DFT results

crystal	space group	method	remark	result
CsK2Yb(PO4)2	P-3m1	r2SCAN meta-GGA	-	vibrational entropy (50 K) 41 J/(mol K); vibrational entropy (100 K) 119 J/(mol K); vibrational entropy (200 K) 246 J/(mol K); vibrational entropy (298 K) 342 J/(mol K); vibrational entropy (600 K) 542 J/(mol K); vibrational entropy (1000 K) 707 J/(mol K)
Nb3HfCN2	Imm2	PBEsol+DMFT	-	electronic heat capacity coefficient γ 8.561 mJ/(mol K²)
Rb2TeSe2	Cmc21	r2SCAN+rVV10	-	vibrational entropy (50 K) 53.0 J/(mol K); vibrational entropy (100 K) 117.0 J/(mol K); vibrational entropy (200 K) 195.5 J/(mol K); vibrational entropy (298 K) 244.0 J/(mol K); vibrational entropy (600 K) 330.0 J/(mol K); vibrational entropy (1000 K) 393.5 J/(mol K)
LuTa3O9	Pnma	r2SCAN meta-GGA	-	isochoric heat capacity (50 K) 39 J/(mol K); isochoric heat capacity (100 K) 99 J/(mol K); isochoric heat capacity (200 K) 190 J/(mol K); isochoric heat capacity (298 K) 242 J/(mol K); isochoric heat capacity (600 K) 298 J/(mol K); isochoric heat capacity (1000 K) 313 J/(mol K)
PbPd2Er2	P4/mbm	r2SCAN meta-GGA	4f levels left out	energy above hull 0.0 meV/atom; states at Fermi level 0.53 per eV per atom; unenhanced Sommerfeld coefficient 6.20 mJ/(mol K²); density 11.56 g/cm³; formation energy with spin-orbit coupling -0.921 eV/atom
Rh2Ag	P-3m1	PBEsol+DMFT	-	electronic heat capacity coefficient γ 9.732 mJ/(mol K²)
ZrMnCsSe3	Cmcm	r2SCAN+rVV10	-	energy above hull 20 meV/atom; cohesive energy 4.47 eV/atom; states at Fermi level 0.29 per eV per atom; unenhanced Sommerfeld coefficient 4.02 mJ/(mol K²); density 5.21 g/cm³
Ag2YLaAs4	P4mm	r2SCAN meta-GGA	-	energy above hull 44 meV/atom; cohesive energy 4.05 eV/atom; states at Fermi level 0.22 per eV per atom; unenhanced Sommerfeld coefficient 4.16 mJ/(mol K²); density 7.15 g/cm³